First-principles data

Hf2TaRu5Si2 [P4/mbm]; DFT-r2SCAN; energy above hull: 0.0 meV/atom; cohesive energy: 6.92 eV/atom; states at Fermi level: 0.35 per eV per atom; unenhanced Sommerfeld coefficient: 8.2 mJ/(mol K²); density: 11.96 g/cm³; formation energy with spin-orbit coupling: -0.770 eV/atom